First-principles data

* ScInO (R3̄m): DFT (r2SCAN) electrons per atom (filled shells, O 2p) 4.9, band centre from the Fermi level (filled shells, O 2p) -6.29 eV
* HfTiMn₂ (P4/mmm): DFT (r2SCAN) electrons per atom (filled shells, Hf 5d) 3.3, band centre from the Fermi level (filled shells, Hf 5d) -2.15 eV, electrons per atom (filled shells, Ti 3d) 2.9, band centre from the Fermi level (filled shells, Ti 3d) -1.47 eV, electrons per atom (filled shells, Mn 3d) 5.7, band centre from the Fermi level (filled shells, Mn 3d) -2.28 eV
* Hf₃Ti₂Al (Cmmm): DFT (r2SCAN) electrons per atom (filled shells, Hf 5d) 3.1, band centre from the Fermi level (filled shells, Hf 5d) -1.54 eV, electrons per atom (filled shells, Ti 3d) 2.8, band centre from the Fermi level (filled shells, Ti 3d) -1.13 eV, electrons per atom (filled shells, Al 3p) 2.5, band centre from the Fermi level (filled shells, Al 3p) -2.39 eV
* Ba₉Pt₂Au₄ (P3̄c1): DFT (r2SCAN) electrons per atom (filled shells, Ba 5p) 6.0, band centre from the Fermi level (filled shells, Ba 5p) -14.31 eV, electrons per atom (filled shells, Pt 5d) 9.5, band centre from the Fermi level (filled shells, Pt 5d) -2.89 eV, electrons per atom (filled shells, Au 5d) 9.9, band centre from the Fermi level (filled shells, Au 5d) -4.72 eV
* SrMg₂SnGe (I4mm): DFT (r2SCAN) electrons per atom (filled shells, Sn 5s) 1.6, band centre from the Fermi level (filled shells, Sn 5s) -7.76 eV, electrons per atom (filled shells, Sn 5p) 4.0, band centre from the Fermi level (filled shells, Sn 5p) -2.47 eV, electrons per atom (filled shells, Ge 4s) 1.7, band centre from the Fermi level (filled shells, Ge 4s) -8.82 eV
* CsTl₂FeF₆ (P2₁/c): r2SCAN+U electrons per atom (filled shells, Fe 3d) 5.5, band centre from the valence band top (filled shells, Fe 3d) -5.47 eV, electrons per atom (filled shells, F 2p) 5.7, band centre from the valence band top (filled shells, F 2p) -2.53 eV
* LiTiSn(PO4)3 (R3c): DFT (r2SCAN) electrons per atom (filled shells, Ti 3d) 1.9, band centre from the valence band top (filled shells, Ti 3d) -3.98 eV, electrons per atom (filled shells, Sn 5s) 0.6, band centre from the valence band top (filled shells, Sn 5s) -8.72 eV, electrons per atom (filled shells, Sn 5p) 0.9, band centre from the valence band top (filled shells, Sn 5p) -6.04 eV
* MgFeV(P₂O₇)₂ (P1): r2SCAN+U electrons per atom (filled shells, Fe 3d) 5.6, band centre from the valence band top (filled shells, Fe 3d) -7.40 eV, electrons per atom (filled shells, V 3d) 3.0, band centre from the valence band top (filled shells, V 3d) -2.17 eV, electrons per atom (filled shells, P 3p) 1.1, band centre from the valence band top (filled shells, P 3p) -6.99 eV
* Na₃Tl₃AgCl₈ (C2/m): r2SCAN+rVV10 electrons per atom (filled shells, Tl 6s) 1.9, band centre from the valence band top (filled shells, Tl 6s) -3.19 eV, electrons per atom (filled shells, Tl 6p) 0.8, electrons per atom (filled shells, Ag 4d) 9.5, band centre from the valence band top (filled shells, Ag 4d) -3.12 eV, electrons per atom (filled shells, Cl 3p) 5.6
* GaAlAsP (R3m): DFT (r2SCAN) electrons per atom (filled shells, Ga 4s) 1.0, band centre from the valence band top (filled shells, Ga 4s) -6.94 eV, electrons per atom (filled shells, Ga 4p) 1.8, electrons per atom (filled shells, Al 3p) 1.7, electrons per atom (filled shells, As 4s) 1.4, band centre from the valence band top (filled shells, As 4s) -10.79 eV
* Mn₆Si₂B (P6̄2m): DFT (r2SCAN) electrons per atom (filled shells, Mn 3d) 5.8, band centre from the Fermi level (filled shells, Mn 3d) -2.23 eV, electrons per atom (filled shells, Si 3p) 3.2, band centre from the Fermi level (filled shells, Si 3p) -3.99 eV, electrons per atom (filled shells, B 2p) 2.9, band centre from the Fermi level (filled shells, B 2p) -3.60 eV
* Na₃PaGe₂S₆ (C2/m): DFT (r2SCAN) electrons per atom (filled shells, Pa 6d) 2.8, electrons per atom (filled shells, Pa 5f) 1.6, band centre from the valence band top (filled shells, Pa 5f) -1.66 eV, electrons per atom (filled shells, Ge 4s) 1.9, band centre from the valence band top (filled shells, Ge 4s) -5.92 eV, electrons per atom (filled shells, Ge 4p) 1.7
* TlBaSBr (R3m): r2SCAN+rVV10 electrons per atom (filled shells, Tl 6s) 1.9, band centre from the valence band top (filled shells, Tl 6s) -3.83 eV, electrons per atom (filled shells, Tl 6p) 0.9, electrons per atom (filled shells, Ba 5p) 6.0, band centre from the valence band top (filled shells, Ba 5p) -11.97 eV, electrons per atom (filled shells, S 3p) 5.1
* CsIn₂MoF₈ (P1̄): r2SCAN+U electrons per atom (filled shells, Cs 5p) 6.0, band centre from the valence band top (filled shells, Cs 5p) -6.35 eV, electrons per atom (filled shells, In 5s) 0.8, band centre from the valence band top (filled shells, In 5s) -3.90 eV, electrons per atom (filled shells, In 5p) 0.8, band centre from the valence band top (filled shells, In 5p) -3.37 eV
* ScHfFeCo (F4̄3m): DFT (r2SCAN) electrons per atom (filled shells, Co 3d) 7.9, band centre from the Fermi level (filled shells, Co 3d) -1.98 eV
* TlCuSe₂ (I4̄2d): DFT (r2SCAN) electrons per atom (filled shells, Tl 6s) 1.3, band centre from the Fermi level (filled shells, Tl 6s) -6.69 eV, electrons per atom (filled shells, Tl 6p) 1.4, electrons per atom (filled shells, Cu 3d) 9.7, band centre from the Fermi level (filled shells, Cu 3d) -2.21 eV, electrons per atom (filled shells, Se 4p) 4.6
* BaCr₂AsO₁₀ (P1̄): DFT (r2SCAN) electrons per atom (filled shells, Ba 5p) 5.9, band centre from the valence band top (filled shells, Ba 5p) -9.78 eV, electrons per atom (filled shells, Cr 3d) 3.9, band centre from the valence band top (filled shells, Cr 3d) -3.50 eV, electrons per atom (filled shells, As 4s) 0.5, band centre from the valence band top (filled shells, As 4s) -8.97 eV
* Mg₃Zn₅ (Cmmm): DFT (r2SCAN) electrons per atom (filled shells, Zn 3d) 10, band centre from the Fermi level (filled shells, Zn 3d) -7.72 eV
* Ga₂(SO₄)(TeO₃)(OH)₂ (P2₁/m): r2SCAN+rVV10 electrons per atom (filled shells, Te 5s) 1.5, band centre from the valence band top (filled shells, Te 5s) -7.96 eV, electrons per atom (filled shells, Te 5p) 1.8, band centre from the valence band top (filled shells, Te 5p) -4.23 eV, electrons per atom (filled shells, S 3p) 1.2, band centre from the valence band top (filled shells, S 3p) -5.81 eV
* Hg₃RuO₂F₆ (P3̄m1): r2SCAN+rVV10 electrons per atom (filled shells, Hg 5d) 9.8, band centre from the valence band top (filled shells, Hg 5d) -6.21 eV, electrons per atom (filled shells, Ru 4d) 5.6, band centre from the valence band top (filled shells, Ru 4d) -4.00 eV, electrons per atom (filled shells, O 2p) 5.1, band centre from the valence band top (filled shells, O 2p) -4.25 eV
* Co₃GaAl₂ (P4/mmm): DFT (r2SCAN) electrons per atom (filled shells, Al 3p) 2.3, band centre from the Fermi level (filled shells, Al 3p) -4.55 eV
* NaPbFeO₄ (Pmc2₁): r2SCAN+U electrons per atom (filled shells, Pb 6s) 0.9, band centre from the valence band top (filled shells, Pb 6s) -7.38 eV, electrons per atom (filled shells, Pb 6p) 0.9, band centre from the valence band top (filled shells, Pb 6p) -3.75 eV, electrons per atom (filled shells, Fe 3d) 5.6, band centre from the valence band top (filled shells, Fe 3d) -5.73 eV
* K2Li14Pb3O14 (Immm): DFT (r2SCAN) electrons per atom (filled shells, O 2p) 5.2, band centre from the valence band top (filled shells, O 2p) -1.25 eV
* Ca₂InAlF₈ (P2/m): DFT (r2SCAN) electrons per atom (filled shells, In 5s) 1.8, band centre from the valence band top (filled shells, In 5s) -1.61 eV, electrons per atom (filled shells, In 5p) 0.5, band centre from the valence band top (filled shells, In 5p) -5.24 eV, electrons per atom (filled shells, Al 3p) 0.5, band centre from the valence band top (filled shells, Al 3p) -6.73 eV
* Ba3Fe2IrO9 (P-3m1): r2SCAN+U electrons per atom (filled shells, O 2p) 5.1, band centre from the valence band top (filled shells, O 2p) -2.48 eV
* HgC₂NH₈Br₃ (P2₁/m): r2SCAN+rVV10 electrons per atom (filled shells, C 2p) 3.1, band centre from the valence band top (filled shells, C 2p) -4.18 eV, electrons per atom (filled shells, Br 4p) 5.6, band centre from the valence band top (filled shells, Br 4p) -1.02 eV
* Sr2MgPd4Zn3 (P-4m2): DFT (r2SCAN) electrons per atom (filled shells, Pd 4d) 9.7, band centre from the Fermi level (filled shells, Pd 4d) -3.09 eV, electrons per atom (filled shells, Zn 3d) 10, band centre from the Fermi level (filled shells, Zn 3d) -7.31 eV
* Li₂MgHg₄Cd (R3̄m): DFT (r2SCAN) electrons per atom (filled shells, Hg 5d) 10, band centre from the Fermi level (filled shells, Hg 5d) -7.76 eV, electrons per atom (filled shells, Cd 4d) 10, band centre from the Fermi level (filled shells, Cd 4d) -9.50 eV
* Ca₃Sn₄ (Immm): DFT (r2SCAN) electrons per atom (filled shells, Sn 5s) 1.6, band centre from the Fermi level (filled shells, Sn 5s) -7.59 eV, electrons per atom (filled shells, Sn 5p) 3.4, band centre from the Fermi level (filled shells, Sn 5p) -2.52 eV
* TaNb₂Ru₃ (Pmma): DFT (r2SCAN) electrons per atom (filled shells, Ta 5d) 3.7, band centre from the Fermi level (filled shells, Ta 5d) -3.55 eV, electrons per atom (filled shells, Nb 4d) 4.1, band centre from the Fermi level (filled shells, Nb 4d) -2.79 eV, electrons per atom (filled shells, Ru 4d) 7.3, band centre from the Fermi level (filled shells, Ru 4d) -3.05 eV
* SrNb5O13 (Pbcm): DFT (r2SCAN) electrons per atom (filled shells, Nb 4d) 2.5, band centre from the Fermi level (filled shells, Nb 4d) -6.81 eV, electrons per atom (filled shells, O 2p) 4.9, band centre from the Fermi level (filled shells, O 2p) -5.66 eV
* C₁₀H₂₂Cl₂N₂O₄ (P1̄): r2SCAN+rVV10 electrons per atom (filled shells, N 2p) 3.9, band centre from the valence band top (filled shells, N 2p) -6.63 eV, electrons per atom (filled shells, Cl 3p) 5.2, band centre from the valence band top (filled shells, Cl 3p) -2.26 eV